We ran PBEsol on tetragonal intermetallic Tl₅Sn₃ (P4/mmm, #123) and found that its volume of the unit cell is 223.8 Å³, its number of formula units Z is 1 and its volume per atom is 27.97 Å³. When rhombohedral LaHfP₂ (lanthanum hafnium phosphide) (R3̄m, #166) is calculated with PBEsol, the volume of the unit cell (hexagonal axes, Z = 3) is 255.1 Å³ and the volume per atom is 21.25 Å³. We ran r²SCAN+U+rVV10 on BaV3O8 (P21/m) and found that its volume of the unit cell is 317.3 Å³ and its number of atoms in the cell is 24. We ran r2SCAN on orthorhombic CeZr₂O₆ (cerium zirconium oxide) (Pca2₁, #29) and found that its volume of the unit cell (Z = 4) is 437.8 Å³ and its volume per atom is 12.16 Å³. We ran HSE06 on orthorhombic Na₂UO₂(BO₃) (Cmcm, #63) and found that its volume of the unit cell is 463.3 Å³, its number of formula units Z is 4 and its volume per atom is 12.87 Å³. When Ba5P2OSe (P4/mmm) is calculated with WC, the volume of the unit cell (Z = 1) is 296.2 Å³ and the volume per atom is 32.91 Å³. We ran PBEsol on orthorhombic intermetallic MnRuBi₃ (Cmmm, #65) and found that its volume of the unit cell (20 atoms) is 474.1 Å³. We ran PBEsol on orthorhombic Cu₃TeSe₂ (Imm2, #44) and found that its volume of the unit cell (Z = 2) is 238.9 Å³. When orthorhombic Li₂AgSb (lithium silver antimonide) (Cmcm, #63) is calculated with WC, the volume of the unit cell is 321.0 Å³ and the number of atoms in the cell is 16. When Nd2SbTe3 (P42/nmc) is calculated with r²SCAN+rVV10, the volume of the unit cell is 361.6 Å³ and the number of atoms in the cell is 12. We ran rVV10 on cubic NaBrO₃ (P2₁3, #198) and found that its volume of the unit cell is 298.8 Å³, its number of atoms in the cell is 20 and its volume per atom is 14.94 Å³. When trigonal RbScSbH (P3m1, #156) is calculated with WC, the volume of the unit cell (Z = 1) is 121.0 Å³. When trigonal intermetallic V₈Pt (P3̄m1, #164) is calculated with PBE, the volume of the unit cell is 122.1 Å³ and the number of formula units Z is 1. When rhombohedral intermetallic LiAu₂ (R3̄m, #166) is calculated with r2SCAN, the volume of the unit cell (hexagonal axes, Z = 3) is 145.7 Å³. When CsRb2AlF6 (P4/nmm) is calculated with r2SCAN, the volume of the unit cell is 357.6 Å³ and the number of atoms in the cell is 20. When double perovskite Ba₂YNbO₆ is calculated with PBE, the volume of the unit cell is 617.4 Å³ and the number of formula units Z is 4. We ran r2SCAN on hexagonal Y₂Ge₃O₉ (P6₃/m, #176) and found that its volume of the unit cell (28 atoms) is 404.9 Å³ and its volume per atom is 14.46 Å³. We ran BEEF-vdW on tetragonal intermetallic InMg₅ (P4/mmm, #123) and found that its volume of the unit cell (6 atoms) is 140.6 Å³. When AgCuCdSnSe2S2 (P1) is calculated with PET-OMat-S (machine-learned potential), the volume of the unit cell is 201.1 Å³, the number of formula units Z is 1 and the volume per atom is 25.14 Å³. When SnSiO4 (Cmmm) is calculated with SevenNet-l3i5 (machine-learned potential), the volume of the unit cell is 121.8 Å³, the number of formula units Z is 2 and the volume per atom is 10.15 Å³. When tetragonal SrAuAs (strontium gold arsenide) (I4₁md, #109) is calculated with MACE-MPA-0 (machine-learned potential), the volume of the unit cell (Z = 4) is 310.0 Å³. When cubic Sr₄O₃ (strontium oxide) (Pm3̄m, #221) is calculated with r2SCAN, the volume of the unit cell (Z = 1) is 143.6 Å³ and the volume per atom is 20.52 Å³. When tetragonal GaAs (gallium arsenide) (P4₂/mnm, #136) is calculated with PET-OMat-S+D3(BJ) (machine-learned potential), the volume of the unit cell is 194.0 Å³ and the number of atoms in the cell is 8. When monoclinic Ge₅Te₆ (C2/c, #15) is calculated with r2SCAN, the volume of the unit cell (44 atoms) is 1381 Å³. When tetragonal MgCd₃S₄ (magnesium cadmium sulfide) (P4̄m2, #115) is calculated with HSE06, the volume of the unit cell is 198.2 Å³ and the number of atoms in the cell is 8. When rhombohedral Hf (R3̄m, #166) is calculated with r²SCAN-L, the volume of the unit cell (hexagonal axes, 9 atoms) is 201.7 Å³ and the volume per atom is 22.42 Å³. When LaY15Sc4 (P4/mmm) is calculated with r2SCAN, the volume of the unit cell (20 atoms) is 641.0 Å³. We ran r2SCAN on trigonal AlN (aluminum nitride) (P3m1, #156) and found that its volume of the unit cell is 353.6 Å³ and its number of formula units Z is 17. We ran BLYP on half-Heusler ZrNiSn (F4̄3m, #216) and found that its volume of the unit cell is 242.4 Å³ and its number of atoms in the cell is 12. We ran r2SCAN on orthorhombic CsBaP (cesium barium phosphide) (Pnma, #62) and found that its volume of the unit cell (Z = 4) is 467.8 Å³. We ran PBE on zinc-blende AlP and found that its volume of the unit cell (Z = 4) is 167.2 Å³. We ran PBEsol on In4AlP4Sb (Imm2) and found that its volume of the unit cell is 518.0 Å³, its number of formula units Z is 2 and its volume per atom is 25.90 Å³.